Computed values

[r2SCAN] CdTe with 50% ZnTe, doped with 10^17.25 cm⁻³ Li, grown at 620 °C with anion share 1 (remark: in holes, at the solubility limit): common logarithm of the doping limit per cubic centimetre = 20.09